r²SCAN+rVV10 gives Al substituting for Ga (site 2 of 7) in InGa7N8 (Pm) (1 in 14) a substitution energy E_sub of -1.87 eV.

hybrid DFT (HSE06) predicts that the point defect Nb_Mo in tetragonal Sr2ZnMoO6 has a (+/−) level relative to the valence band maximum of 0.93 eV and a (+/−) level's depth below the conduction band minimum of 2.72 eV.

HSE06 with spin–orbit coupling gives mobile electrons in Ag3BiS3 (R3c) a thermopower at 900 K for a doping level of 1e+18 cm⁻³ of -666 μV/K, a thermopower at 900 K for a doping level of 1e+19 cm⁻³ of -471 μV/K, a thermopower at 900 K for a doping level of 1e+20 cm⁻³ of -276 μV/K and a thermopower at 900 K for a doping level of 1e+21 cm⁻³ of -102 μV/K.

DFT (r2SCAN) gives Rh3Se8 (R-3) a G of 54.1 GPa, a Young modulus of 135 GPa, a Poisson ratio (ν) of 0.24, a mass density of 7.16 g/cm³, an inverse volume compressibility of 87.7 GPa and a universal anisotropic index of 0.41.

DFT (r2SCAN) predicts that the (100) surface of InAlO3 (Pnma) has a surface IP of 7.60 eV.

DFT (r2SCAN) gives BaLaZn2Si2 (P-3m1) a 400–700 nm absorption cross section per volume of a sphere in water in the small-particle limit of 14 μm²/μm³ and a 700–1350 nm absorption cross section per volume of a sphere in water in the small-particle limit of 3.9 μm²/μm³.

SOGGA predicts that the (001) surface of RbSrCl3 (Pnma) (7.6 Å film) has a surface IP of 6.56 eV.

r²SCAN+rVV10 predicts that RbMnVO4 (P63) has a G of 12 GPa and a Young modulus of 33 GPa.

r²SCAN+rVV10 predicts that La4Bi2SbAs (P2/m) has an E_form of -1.47 eV/atom.

r²SCAN with HSE06 band edges predicts that the point defect v_O in NASICON-type SrZr4(PO4)6 (Wyckoff site 18f, x = 0.0, y = 0.18, z = 0.09) has a (2+/0) level relative to the valence band maximum of 3.19 eV, a (2+/0) level's depth below the conduction band minimum of 3.23 eV, a (0/−) level relative to the valence band maximum of 5.65 eV and a (0/−) level's depth below the conduction band minimum of 0.76 eV.

DFT (r2SCAN) predicts that CuMnCrSe4 (Imma) has a 3d orbital population per Cu atom (occupied states) of 9.7, an occupied Cu 3d band center relative to the Fermi level of -2.38 eV, a 3d orbital population per Mn atom (occupied states) of 5.3, an occupied Mn 3d band center relative to the Fermi level of -3.58 eV, a 3d orbital population per Cr atom (occupied states) of 4.7 and an occupied Cr 3d band center relative to the Fermi level of -2.36 eV.

DFT (r2SCAN) gives Nb3CoAl3Si2 (P-62m) a Nb 4d partial density of states at the Fermi level per eV per Nb atom of 0.67, a Co 3d partial density of states at the Fermi level per eV per Co atom of 0.81, an Al 3p partial density of states at the Fermi level per eV per Al atom of 0.090 and a Si 3p partial density of states at the Fermi level per eV per Si atom of 0.057.

DFT (r2SCAN) predicts that MnCo3B4 (Pm) has an elastic stiffness C44 of 180 GPa, an elastic stiffness C55 of 135 GPa, an elastic stiffness C66 of 194 GPa, an elastic stiffness C15 of 8.2 GPa, an elastic stiffness C25 of 9.8 GPa and an elastic stiffness C35 of 7.3 GPa.

hybrid DFT (HSE06) gives the Si_Zr-v_O associate in m-ZrO2 a total magnetic moment in charge state +2 of 0 μB, a total magnetic moment in charge state 0 of 0 μB and a total magnetic moment in charge state -1 of 1 μB.

DFT (r2SCAN) predicts that La6CO5 (C2/m) has an elastic stiffness C46 of 16.0 GPa.

DFT (r2SCAN) predicts that BaPt4Au8 (I4/mmm) has a principal EFG component V_zz at the Ba site of 2.83 ×10²¹ V/m², an EFG asymmetry (Ba) of 0.00, an abs(C_Q) for Ba of 16.1 MHz and a highest ν_NQR(Ba) of 8.07 MHz.

hybrid DFT (HSE06) gives Si vacancy in HfSiO4 (I41/amd) (remark: v_Si(0) can rearrange into a lower defect; v_Si can rearrange into a lower defect) a (0/−) level relative to the valence band maximum of 2.29 eV and a (0/−) level's depth below the conduction band minimum of 4.95 eV.

hybrid DFT (HSE06) gives the (01-12) surface of Tl2Zr3OF12 (R-3m) (2 F termination above Zr, F, TlF2 and 3 F, from the bulk band edges) a surface IP of 8.73 eV.

r²SCAN with HSE06 band edges gives F on O's site in WSb2O6 (P-1) (site 2i at 0.27 0.4 0.81) (remark: further charges may be stable) a (+/0) level relative to the valence band maximum of 2.43 eV and a (+/0) level's depth below the conduction band minimum of 0.01 eV.

Meep, on r²SCAN gives Bi2IrO6 (P42/mnm) an extinction ratio of the wire-grid polarizer at 248 nm of 23.4 dB and a wire-grid pass-axis transmission (248 nm) of 50 %.

r²SCAN+rVV10 gives tetragonal TlInTe2 (I4/mcm) a phonon free energy at 50 K of 12 meV per atom, a phonon free energy at 100 K of 1 meV per atom, a phonon free energy at 200 K of -36 meV per atom, a phonon free energy at 298 K of -85 meV per atom, a phonon free energy at 600 K of -281 meV per atom and a phonon free energy at 1000 K of -602 meV per atom.

DFT (r2SCAN) predicts that the (100) surface of MnFe2Ga (Immm) (8.8 Å thick layer) has a calculated E_gap of 0.00 eV.

r²SCAN+rVV10 with HSE06 band edges predicts that WSe2(0001) covered by BeAl2O4(101) has a valence band offset (film relative to the substrate) of -2.73 eV and a conduction band offset (film relative to the substrate) of 4.26 eV.

DFT (r2SCAN) predicts that K3H5P4O14 (C2/c) has an E_form of -2.05 eV/atom.